DFT results

We ran r2SCAN on fluorite-type PtIn2 and found that its unit-cell volume is 262.7 Å³ and its number of atoms in the cell is 12. We ran r2SCAN on Ag2CuSbS4 (I-42m) and found that its unit-cell volume is 357.9 Å³ and its number of atoms in the cell is 16. When Mg3Zn3S5Se (P3m1) is calculated with PET-MAD-S 1.6 (machine-learned potential), the unit-cell volume (12 atoms) is 259.7 Å³. When CsInCl3 (I4/m) is calculated with PBE+D3, the unit-cell volume is 3217 Å³, the number of atoms in the cell is 100 and the volume per atom is 32.17 Å³. When Ta2Ti3Nb4 (Fmmm) is calculated with PBEsol, the unit-cell volume is 618.2 Å³, the number of atoms in the cell is 36 and the volume per atom is 17.17 Å³. We ran HSE06 on CsRb3K2Tl2Te4 (Pm) and found that its unit-cell volume (12 atoms) is 576.5 Å³. We ran LDA on Ir2AgZn3 (Cmmm) and found that its unit-cell volume is 161.3 Å³ and its number of atoms in the cell is 12. When CoSi4O10 (P4/ncc) is calculated with r²SCAN+D3(BJ), the unit-cell volume (Z = 4) is 774.6 Å³. When Sb2SiTe5 (P-1) is calculated with r²SCAN+rVV10, the unit-cell volume is 1073 Å³ and the number of formula units Z is 4. We ran r2SCAN on Mg3O(CN2)2 (P-3m1) and found that its unit-cell volume is 103.7 Å³ and its number of atoms in the cell is 10. When TaNi2Al3 (P4/mmm) is calculated with SevenNet-0 (machine-learned potential), the unit-cell volume (Z = 1) is 81.52 Å³ and the volume per atom is 13.59 Å³. When AlSb (P4/mmm) is calculated with PBEsol, the unit-cell volume (Z = 2) is 99.91 Å³.